Simulation summary

crystal	symmetry	theory	result
monoclinic Ti<sub>2</sub>SiGe	C2/m, No. 12	DFT-PBE	volume of the unit cell (8 atoms) 123.7 Å³
rhombohedral GaAlO<sub>3</sub>	R3c, No. 161	DFT-PBE	cell volume V (hexagonal axes, Z = 6) 282.0 Å³; volume per atom 9.401 Å³
tetragonal Y<sub>3</sub>FeNi<sub>2</sub>	P4/mmm, No. 123	DFT-r2SCAN	volume of the unit cell (Z = 1) 113.1 Å³
orthorhombic Ba<sub>8</sub>Y<sub>4</sub>Cu<sub>12</sub>O<sub>25</sub>	Cmmm, No. 65	DFT-r2SCAN	unit cell volume (Z = 2) 1402 Å³
YInSeS2	Cm	rev-vdW-DF2	unit cell volume (10 atoms) 263.5 Å³
marcasite-type RuAs2	Pnnm	DFT-PBE	cell volume V (6 atoms) 103.9 Å³
rhombohedral AuSbO<sub>2</sub>	R-3m, No. 166	MACE-MPA-0 (machine-learned potential)	volume of the unit cell (hexagonal axes, Z = 3) 212.2 Å³; volume per atom 17.68 Å³
Zr3NbC2N2	P-6m2	r²SCAN+D3(BJ)	unit cell volume 95.51 Å³; number of formula units Z 1
AlB2-type ZrB<sub>2</sub>	-	DFT (LDA)	unit cell volume (Z = 1) 29.68 Å³; volume per atom 9.892 Å³
triclinic Ca<sub>4</sub>GeTe<sub>3</sub>S<sub>2</sub>	P1, No. 1	DFT-PBEsol	unit cell volume (10 atoms) 273.3 Å³
orthorhombic Er<sub>2</sub>Ni<sub>2</sub>I	Cmmm, No. 65	DFT-r2SCAN	volume of the unit cell 211.3 Å³; number of atoms in the cell 10
MnAl2WO8	Cmmm	r²SCAN+U	volume of the unit cell (24 atoms) 230.9 Å³
1T-HfSe<sub>2</sub>	P-3m1, No. 164	r²SCAN+D3(BJ)	volume of the unit cell 75.28 Å³; number of atoms in the cell 3
monoclinic SnSiC<sub>2</sub>	Cm, No. 8	DFT-r2SCAN	unit cell volume 321.0 Å³; number of atoms in the cell 24; volume per atom 13.38 Å³
Li3Ag	Fm-3m	PET-MAD-S 1.6 (machine-learned potential)	unit cell volume 264.3 Å³; number of formula units Z 4; volume per atom 16.52 Å³
orthorhombic AgHg<sub>2</sub>AlS<sub>4</sub>	Ama2, No. 40	PET-OMat-S (machine-learned potential)	unit cell volume (32 atoms) 783.2 Å³
rhombohedral NaLi<sub>5</sub>O<sub>6</sub>	R32, No. 155	optB88-vdW	cell volume V (hexagonal axes, Z = 3) 333.5 Å³
rhombohedral BAl<sub>3</sub>Sb<sub>4</sub>	R3m, No. 160	DFT-r2SCAN	cell volume (hexagonal axes, 24 atoms) 641.3 Å³; volume per atom 26.72 Å³
SrLa2Co	P-3m1	DFT-r2SCAN	cell volume V 146.4 Å³; number of formula units Z 1
cubic Laves phase SrIr<sub>2</sub>	-	DFT-PBEsol	volume of the conventional unit cell 447.3 Å³; number of formula units Z 8
trigonal Ga<sub>2</sub>Al<sub>4</sub>P<sub>3</sub>As<sub>3</sub>	P3m1, No. 156	PET-OMAD-S (machine-learned potential)	unit cell volume (Z = 1) 258.7 Å³
B2 RhIn	-	DFT-PBE	cell volume 33.95 Å³; number of atoms in the cell 2
monoclinic Zn<sub>2</sub>MoO<sub>4</sub>(SeO<sub>3</sub>)	P2<sub>1</sub>, No. 4	rev-vdW-DF2	cell volume 309.5 Å³; number of formula units Z 2
SrOsO5	P21/c	r²SCAN+rVV10	volume of the conventional unit cell 444.6 Å³; number of atoms in the cell 28